Calculated properties

cubic HfPtCuIn [F-43m] by r2SCAN+SOC → volume of the conventional unit cell 270.8 Å³, number of formula units Z 4
tetragonal ordered ZrRhSb0.5As0.5 [P-4m2] by GGA-PBEsol → unit cell volume 116.2 Å³, number of atoms in the cell 6, volume per atom 19.36 Å³
trigonal Sr2SeI2 [P-3m1] by PBEsol+D3(BJ) → cell volume V 178.7 Å³, number of atoms in the cell 5
Heusler FeCo2In by DFT-LDA → unit cell volume 197.1 Å³, number of formula units Z 4
tetragonal V2Co2Zn [P4/mbm] by MACE-MPA-0 (machine-learned potential) → unit-cell volume 123.2 Å³, number of atoms in the cell 10
Ti6InBi [P-6m2] by r²SCAN → unit cell volume (8 atoms) 146.0 Å³, volume per atom 18.25 Å³
tetragonal YCu2Ga2 [P4/nmm] by GGA-PBEsol → volume of the unit cell 166.3 Å³, number of atoms in the cell 10
tetragonal Fe2HF7 [I4_1md] by r2SCAN+U → volume of the unit cell (Z = 4) 555.2 Å³
tetragonal LiMg2Ga [I4/mmm] by r²SCAN → volume of the conventional unit cell 295.5 Å³, number of formula units Z 4
PtCu3 [Pm-3m] by PET-MAD-S 1.6 (machine-learned potential) → volume of the unit cell (Z = 1) 50.05 Å³, volume per atom 12.51 Å³
trigonal ScHf2N3 [P-3m1] by AM05 → volume of the unit cell (Z = 1) 67.72 Å³, volume per atom 11.29 Å³
rhombohedral Ba3Y4O9 [R-3] by GGA-PBEsol → unit-cell volume (hexagonal axes) 801.5 Å³, number of formula units Z 3